Computed values

Calculations on Zr8NbBi2 (C2/m) with DFT-r2SCAN (remark: metallic, and in good metals electrons carry most of the heat) yield a bulk over shear modulus of 4.18, a longitudinal sound speed of 3.99 km/s, a transverse sound speed of 1.70 km/s, a mean sound speed of 1.92 km/s, a Debye temperature of 201 K and a minimum lattice thermal conductivity of 0.51 W/(m K).
Calculations on Ca2Rh3As2 (C2/m) with DFT-r2SCAN (remark: metallic, and in good metals electrons carry most of the heat) yield a bulk over shear modulus of 2.16, a longitudinal sound speed of 4.31 km/s, a transverse sound speed of 2.30 km/s, a mean sound speed of 2.57 km/s, a Debye temperature of 289 K and a minimum lattice thermal conductivity of 0.71 W/(m K).
With r2SCAN+rVV10, we obtain for CrMoS4 (P-6m2) a bulk over shear modulus of 1.66, a longitudinal sound speed of 4.50 km/s, a transverse sound speed of 2.61 km/s, a mean sound speed of 2.89 km/s, a Debye temperature of 331 K and a minimum lattice thermal conductivity of 0.80 W/(m K).
With r2SCAN+U, we obtain for Dy2NiMnO6 (P21/c) a bulk over shear modulus of 2.11, a longitudinal sound speed of 6.27 km/s, a transverse sound speed of 3.38 km/s, a mean sound speed of 3.77 km/s, a Debye temperature of 508 K and a minimum lattice thermal conductivity of 1.5 W/(m K).